- ordered HfSb₀.₅As₀.₅Bi (P4mm, no. 99): optB88-vdW mixing energy relative to HfAsBi and HfSbBi in the P4/nmm structure 29.74 meV per atom